Calculated properties

Boltzmann equation in r2SCAN+rVV10 gives Tb4MgO4Cl6 in P-3m1, No. 164 (temperature: 300) a mean lattice thermal conductivity at 300 K by the Boltzmann equation in r2SCAN of 10.24 W/(m K), a lattice thermal conductivity in its worst direction at 300 K by the Boltzmann equation in r2SCAN of 0.67 W/(m K), a ratio of the best direction's lattice thermal conductivity to the worst's at 300 K by the Boltzmann equation in r2SCAN of 22.43, a mean width of the phonons, as a share of their frequency, at 300 K by the Boltzmann equation in r2SCAN of 1.6 % and a share of the lattice thermal conductivity that is tunnelling between modes at 300 K by the Boltzmann equation in r2SCAN of 1 %. Boltzmann equation in r2SCAN gives Rh2S3 in Pbcn a mean lattice thermal conductivity at 300 K by the Boltzmann equation in r2SCAN of 21.26 W/(m K). Boltzmann equation in r2SCAN gives NaAg3O2 in Ibam, No. 72 a mean lattice thermal conductivity at 300 K by the Boltzmann equation in r2SCAN of 2.20 W/(m K). Boltzmann equation in r2SCAN predicts that Sm2O2(SO4) in C2/c, No. 15 (temperature: 300) has a mean lattice thermal conductivity at 300 K by the Boltzmann equation in r2SCAN of 4.27 W/(m K), a lattice thermal conductivity in r2SCAN at 300 K in the worst direction of 2.67 W/(m K), a ratio of the lattice thermal conductivity in r2SCAN at 300 K in the best direction to that in the worst of 2.0, a mean width of the phonons, as a share of their frequency, in r2SCAN at 300 K of 1.5 % and a share of the lattice thermal conductivity that is tunnelling between modes at 300 K by the Boltzmann equation in r2SCAN of 7 %. Boltzmann equation in r2SCAN gives sulvanite-type Cu3VTe4 in P-43m (temperature: 300) a mean lattice thermal conductivity at 300 K by the Boltzmann equation in r2SCAN of 6.36 W/(m K), a lattice thermal conductivity in its worst direction at 300 K by the Boltzmann equation in r2SCAN of 6.36 W/(m K), a ratio of the best direction's lattice thermal conductivity to the worst's at 300 K by the Boltzmann equation in r2SCAN of 1.00, a mean width of the phonons, as a share of their frequency, at 300 K by the Boltzmann equation in r2SCAN of 0.8 % and a share of the lattice thermal conductivity that is tunnelling between modes at 300 K by the Boltzmann equation in r2SCAN of 1 %. Boltzmann equation in r2SCAN predicts that AlRhO3 in P6_3/mmc, No. 194 (temperature: 300, grain: 20) has a mean lattice thermal conductivity at 300 K by the Boltzmann equation in r2SCAN of 85.26 W/(m K) and a lattice thermal conductivity in r2SCAN at 300 K in grains of 20 nm of 17.1 W/(m K). Boltzmann equation in r2SCAN predicts that RaPtF6 in R-3, No. 148 (temperature: 300) has a mean lattice thermal conductivity at 300 K by the Boltzmann equation in r2SCAN of 2.59 W/(m K). Boltzmann equation in r2SCAN predicts that K2LiInAs2 in Cmce (temperature: 300) has a mean lattice thermal conductivity at 300 K by the Boltzmann equation in r2SCAN of 1.75 W/(m K), a lattice thermal conductivity in its worst direction at 300 K by the Boltzmann equation in r2SCAN of 0.98 W/(m K), a ratio of the best direction's lattice thermal conductivity to the worst's at 300 K by the Boltzmann equation in r2SCAN of 2.20, a mean width of the phonons, as a share of their frequency, in r2SCAN at 300 K of 1.8 % and a share of the lattice thermal conductivity that is tunnelling between modes in r2SCAN at 300 K of 9 %. Boltzmann equation in r2SCAN gives Sm2O2Se in P-3m1, No. 164 (temperature: 300) a mean lattice thermal conductivity at 300 K by the Boltzmann equation in r2SCAN of 13.49 W/(m K), a lattice thermal conductivity in r2SCAN at 300 K in the worst direction of 9.80 W/(m K), a ratio of the lattice thermal conductivity in r2SCAN at 300 K in the best direction to that in the worst of 1.6, a mean width of the phonons, as a share of their frequency, in r2SCAN at 300 K of 1.2 % and a share of the lattice thermal conductivity that is tunnelling between modes at 300 K by the Boltzmann equation in r2SCAN of 1 %. Boltzmann equation in r2SCAN predicts that KRhO2 in R-3m, No. 166 (temperature: 300, grain: 20) has a mean lattice thermal conductivity at 300 K by the Boltzmann equation in r2SCAN of 34.94 W/(m K), a lattice thermal conductivity in its worst direction at 300 K by the Boltzmann equation in r2SCAN of 11.33 W/(m K), a ratio of the best direction's lattice thermal conductivity to the worst's at 300 K by the Boltzmann equation in r2SCAN of 4.12, a mean width of the phonons, as a share of their frequency, at 300 K by the Boltzmann equation in r2SCAN of 0.5 %, a share of the lattice thermal conductivity that is tunnelling between modes at 300 K by the Boltzmann equation in r2SCAN of 0.0 % and a lattice thermal conductivity in r2SCAN at 300 K in grains of 20 nm of 11.7 W/(m K). Boltzmann equation in r2SCAN+rVV10 predicts that Y2MgCBr4 in R-3m, No. 166 (temperature: 300) has a mean lattice thermal conductivity at 300 K by the Boltzmann equation in r2SCAN of 5.15 W/(m K), a lattice thermal conductivity in its worst direction at 300 K by the Boltzmann equation in r2SCAN of 0.53 W/(m K), a mean width of the phonons, as a share of their frequency, in r2SCAN with dispersion forces at 300 K of 2.1 % and a share of the lattice thermal conductivity that is tunnelling between modes at 300 K by the Boltzmann equation in r2SCAN of 2 %. Boltzmann equation in r2SCAN+rVV10 gives SmOCl in R-3m, No. 166 (temperature: 300) a mean lattice thermal conductivity at 300 K by the Boltzmann equation in r2SCAN of 12.17 W/(m K), a lattice thermal conductivity in its worst direction at 300 K by the Boltzmann equation in r2SCAN of 1.38 W/(m K), a ratio of the lattice thermal conductivity in r2SCAN with dispersion forces at 300 K in the best direction to that in the worst of 12.7, a mean width of the phonons, as a share of their frequency, in r2SCAN with dispersion forces at 300 K of 1.1 % and a share of the lattice thermal conductivity that is tunnelling between modes at 300 K by the Boltzmann equation in r2SCAN of 1 %. Boltzmann equation in r2SCAN predicts that CaPb4Er4S11 in C2/m (temperature: 300) has a mean lattice thermal conductivity at 300 K by the Boltzmann equation in r2SCAN of 1.14 W/(m K), a lattice thermal conductivity in its worst direction at 300 K by the Boltzmann equation in r2SCAN of 0.73 W/(m K), a ratio of the best direction's lattice thermal conductivity to the worst's at 300 K by the Boltzmann equation in r2SCAN of 2.58, a mean width of the phonons, as a share of their frequency, at 300 K by the Boltzmann equation in r2SCAN of 3.0 % and a share of the lattice thermal conductivity that is tunnelling between modes at 300 K by the Boltzmann equation in r2SCAN of 17 %. Boltzmann equation in r2SCAN+rVV10 gives RbAgZnS2 in P2_1/c, No. 14 (temperature: 300) a mean lattice thermal conductivity at 300 K by the Boltzmann equation in r2SCAN of 0.73 W/(m K), a lattice thermal conductivity in its worst direction at 300 K by the Boltzmann equation in r2SCAN of 0.67 W/(m K), a ratio of the best direction's lattice thermal conductivity to the worst's at 300 K by the Boltzmann equation in r2SCAN of 1.22, a mean width of the phonons, as a share of their frequency, in r2SCAN with dispersion forces at 300 K of 4.3 % and a share of the lattice thermal conductivity that is tunnelling between modes in r2SCAN with dispersion forces at 300 K of 30 %. Boltzmann equation in r2SCAN+rVV10 predicts that PdSeS in P2_1/c, No. 14 (temperature: 300) has a mean lattice thermal conductivity at 300 K by the Boltzmann equation in r2SCAN of 11.48 W/(m K), a lattice thermal conductivity in its worst direction at 300 K by the Boltzmann equation in r2SCAN of 1.61 W/(m K) and a share of the lattice thermal conductivity that is tunnelling between modes at 300 K by the Boltzmann equation in r2SCAN of 1 %. Boltzmann equation in r2SCAN gives K2Ni3S4 in Fddd, No. 70 a mean lattice thermal conductivity at 300 K by the Boltzmann equation in r2SCAN of 2.17 W/(m K). Boltzmann equation in r2SCAN predicts that BaZn7S8 in P-4m2, No. 115 (temperature: 300) has a mean lattice thermal conductivity at 300 K by the Boltzmann equation in r2SCAN of 5.16 W/(m K), a mean width of the phonons, as a share of their frequency, in r2SCAN at 300 K of 2.2 % and a share of the lattice thermal conductivity that is tunnelling between modes at 300 K by the Boltzmann equation in r2SCAN of 6 %. Boltzmann equation in r2SCAN+rVV10 gives ErOAt in P4/nmm, No. 129 (temperature: 300) a mean lattice thermal conductivity at 300 K by the Boltzmann equation in r2SCAN of 4.33 W/(m K), a lattice thermal conductivity in its worst direction at 300 K by the Boltzmann equation in r2SCAN of 0.52 W/(m K), a ratio of the lattice thermal conductivity in r2SCAN with dispersion forces at 300 K in the best direction to that in the worst of 12.0, a mean width of the phonons, as a share of their frequency, in r2SCAN with dispersion forces at 300 K of 2.1 % and a share of the lattice thermal conductivity that is tunnelling between modes at 300 K by the Boltzmann equation in r2SCAN of 2 %. Boltzmann equation in r2SCAN gives RbZnAlP2 in P3m1, No. 156 (temperature: 300) a mean lattice thermal conductivity at 300 K by the Boltzmann equation in r2SCAN of 5.41 W/(m K) and a share of the lattice thermal conductivity that is tunnelling between modes at 300 K by the Boltzmann equation in r2SCAN of 2 %. Boltzmann equation in r2SCAN+rVV10 predicts that cadmoselite (CdSe) (temperature: 300, grain: 50) has a mean lattice thermal conductivity at 300 K by the Boltzmann equation in r2SCAN of 5.17 W/(m K), a lattice thermal conductivity in its worst direction at 300 K by the Boltzmann equation in r2SCAN of 5.02 W/(m K), a ratio of the best direction's lattice thermal conductivity to the worst's at 300 K by the Boltzmann equation in r2SCAN of 1.09, a mean width of the phonons, as a share of their frequency, at 300 K by the Boltzmann equation in r2SCAN of 2.7 %, a share of the lattice thermal conductivity that is tunnelling between modes at 300 K by the Boltzmann equation in r2SCAN of 1 % and a lattice thermal conductivity in r2SCAN with dispersion forces at 300 K in grains of 50 nm of 2.4 W/(m K). When it is measured, the thermal conductivity is 0.063 W/(cm K) (300 K).